Computed values

We ran PBEsol+D3(BJ) on hexagonal close-packed zinc metal ((0001) plane strained biaxially by +2.4%) and found that its intraband plasma frequency ω_p (isotropic average) is 9.061 eV, its Drude ħω_p (ab-plane component) is 7.940 eV, its free-carrier plasma energy in the c direction is 10.96 eV, its ρ × λ (directional average) is 8.475 10⁻¹⁶ Ω m², its in-plane ρ_0 × λ (⊥ c) is 10.24 10⁻¹⁶ Ω m² and its ρ_0 × λ (∥ c) is 6.304 10⁻¹⁶ Ω m². In experiments on unstrained Zn (P63/mmc), the plasma energy is 10 eV and the plasma energy is 10.01 eV.
When Pd2Ag3 [P-3m1] is calculated with DFT (PBEsol), the intraband plasma frequency ω_p (isotropic average) is 4.750 eV, the Drude ħω_p (ab-plane component) is 4.341 eV, the free-carrier plasma energy in the c direction is 5.477 eV, the ρ × λ (directional average) is 15.38 10⁻¹⁶ Ω m², the in-plane ρ_0 × λ (⊥ c) is 16.13 10⁻¹⁶ Ω m² and the ρ_0 × λ (∥ c) is 14.08 10⁻¹⁶ Ω m².
When tetragonal Al2RhRu [P4/mmm] (1/1 SL) is calculated with DFT (PBE), the intraband plasma frequency ω_p (isotropic average) is 5.704 eV, the Drude ħω_p (ab-plane component) is 5.710 eV, the free-carrier plasma energy in the c direction is 5.691 eV, the ρ × λ (directional average) is 10.77 10⁻¹⁶ Ω m², the in-plane ρ_0 × λ (⊥ c) is 10.33 10⁻¹⁶ Ω m² and the ρ_0 × λ (∥ c) is 11.76 10⁻¹⁶ Ω m².
We ran DFT (PBEsol) on kotulskite (palladium monotelluride) [P63/mmc] (under 1 GPa pressure) (remark: doubtful) and found that its intraband plasma frequency ω_p (isotropic average) is 5.964 eV and its Drude ħω_p (ab-plane component) is 5.470 eV.
We ran DFT (PBEsol) on hexagonal GeHfN2 [P-6m2] and found that its intraband plasma frequency ω_p (isotropic average) is 1.989 eV, its Drude ħω_p (ab-plane component) is 1.692 eV, its free-carrier plasma energy in the c direction is 2.478 eV, its ρ × λ (directional average) is 41.74 10⁻¹⁶ Ω m², its in-plane ρ_0 × λ (⊥ c) is 46.56 10⁻¹⁶ Ω m² and its ρ_0 × λ (∥ c) is 34.59 10⁻¹⁶ Ω m².
When rhombohedral elemental antimony is calculated with DFT (PBEsol), the intraband plasma frequency ω_p (isotropic average) is 2.488 eV, the Drude ħω_p (ab-plane component) is 2.722 eV, the free-carrier plasma energy in the c direction is 1.939 eV, the ρ × λ (directional average) is 72.82 10⁻¹⁶ Ω m², the in-plane ρ_0 × λ (⊥ c) is 63.12 10⁻¹⁶ Ω m² and the ρ_0 × λ (∥ c) is 105.1 10⁻¹⁶ Ω m².
We ran r2SCAN meta-GGA on CsCl-type ruthenium monosilicide and found that its intraband plasma frequency ω_p (isotropic average) is 5.774 eV and its ρ × λ (directional average) is 17.75 10⁻¹⁶ Ω m².